Task: estimate the r2SCAN meta-GGA result for SrLaPt2P2 (P-3m1).
Answer: conventional cell volume 129.7 Å³ and number of atoms in the cell 6

Task: estimate the r2SCAN meta-GGA result for half-Heusler ScNiBi.
Answer: conventional cell volume (12 atoms) 239.5 Å³

Q: What does DFT (PBE) give for hexagonal Ta3AlC2 (No. 194)?
A: The conventional cell volume (12 atoms) is 160.4 Å³.

Task: estimate the DFT (PBE) result for rhombohedral Cs2MoCl3Br3 (No. 160).
Answer: conventional cell volume (hexagonal axes, Z = 3) 957.1 Å³ and volume per atom 35.45 Å³

Task: estimate the r2SCAN+D3(BJ) result for monoclinic Ga8Se5S3 (No. 8).
Answer: conventional cell volume 746.9 Å³ and number of formula units Z 2

Task: estimate the SCAN+rVV10 result for hexagonal HfCuGa (No. 187).
Answer: conventional cell volume (6 atoms) 93.49 Å³

Task: estimate the SG4 result for tetragonal Sr3AlIn2 (No. 123).
Answer: conventional cell volume 188.1 Å³ and number of formula units Z 1

Q: What does optB88-vdW give for dolomite CaMg(CO3)2 (No. 148)?
A: The conventional cell volume (hexagonal axes) is 321.9 Å³ and the number of formula units Z is 3.

Task: estimate the r2SCAN meta-GGA result for YbNiC2 (Amm2).
Answer: conventional cell volume 95.36 Å³ and number of atoms in the cell 8

Q: What does r2SCAN meta-GGA give for tetragonal La2MgSb4 (No. 115)?
A: The conventional cell volume is 217.1 Å³, the number of atoms in the cell is 7 and the volume per atom is 31.02 Å³.

Task: estimate the r2SCAN meta-GGA result for Ca2LaNi (Cmcm).
Answer: conventional cell volume 502.4 Å³ and number of formula units Z 4

Q: What does DFT-LDA give for monoclinic CaSb2O4 (No. 12)?
A: The conventional cell volume is 443.5 Å³ and the number of formula units Z is 4.

Q: What does r2SCAN+rVV10 give for monoclinic Sn2P2S6 (No. 9)?
A: The conventional cell volume is 996.0 Å³ and the number of atoms in the cell is 40.

Q: What does MACE-MPA-0 (machine-learned potential) give for hcp Zn (No. 194)?
A: The conventional cell volume (2 atoms) is 30.37 Å³.

Task: estimate the DFT (PBEsol) result for Zn2SSe (I212121).
Answer: conventional cell volume 664.3 Å³ and number of formula units Z 8

Task: estimate the r2SCAN+rVV10 result for monoclinic SiS2 (No. 14).
Answer: conventional cell volume 1170 Å³ and number of atoms in the cell 48

Q: What does PET-OMAD-S+D3(BJ) (machine-learned potential) give for trigonal CaMg2Sb2 (No. 164)?
A: The conventional cell volume is 131.6 Å³ and the number of formula units Z is 1.

Task: estimate the PET-OMAD-S+D3(BJ) (machine-learned potential) result for hexagonal In4Se3S (No. 187).
Answer: conventional cell volume 428.1 Å³ and number of atoms in the cell 16

Q: What does DFT (PBEsol) give for TaAg2Al5 (I4/mmm)?
A: The conventional cell volume (Z = 2) is 257.0 Å³.

Task: estimate the PET-MAD-S 1.6 (machine-learned potential) result for monoclinic K2GeBr4 (No. 12).
Answer: conventional cell volume (Z = 2) 446.6 Å³

Q: What does vdW-DF3-opt2 give for orthorhombic BaFe2Se3 (No. 62)?
A: The conventional cell volume (24 atoms) is 555.1 Å³ and the volume per atom is 23.13 Å³.

Q: What does r2SCAN+rVV10 give for triclinic YCrNbO7 (No. 2)?
A: The conventional cell volume (Z = 2) is 297.2 Å³.

Task: estimate the r2SCAN meta-GGA result for AgAuSe (C2/m).
Answer: conventional cell volume 2119 Å³ and number of formula units Z 32

Task: estimate the r2SCAN meta-GGA result for orthorhombic Ag2TeS (No. 36).
Answer: conventional cell volume (16 atoms) 397.7 Å³

Task: estimate the r2SCAN meta-GGA result for tetragonal Zr6Ag5 (No. 139).
Answer: conventional cell volume 452.3 Å³ and number of atoms in the cell 22

Q: What does HSE06 hybrid DFT give for monoclinic Ni2Ru2Co4Si3Ge (No. 6) (remark: doubtful)?
A: The conventional cell volume is 142.1 Å³ and the number of formula units Z is 1.

Task: estimate the B3LYP result for AlB2-type UB2.
Answer: conventional cell volume (3 atoms) 34.77 Å³

Q: What does DFT (PBEsol) give for tetragonal NbNi2Si2 (No. 139)?
A: The conventional cell volume (Z = 2) is 126.6 Å³.

Q: What does r2SCAN+rVV10 give for LiBC (P63/mmc)?
A: The conventional cell volume (6 atoms) is 45.36 Å³.

Task: estimate the DFT-LDA result for orthorhombic AlB3N2As2 (No. 25).
Answer: conventional cell volume (Z = 1) 103.9 Å³

Task: estimate the B3LYP result for monoclinic KSb (No. 14).
Answer: conventional cell volume (Z = 8) 652.2 Å³ and volume per atom 40.76 Å³

Task: estimate the MS2 result for delafossite ScAgO2 (R-3m).
Answer: conventional cell volume (hexagonal axes, Z = 3) 165.3 Å³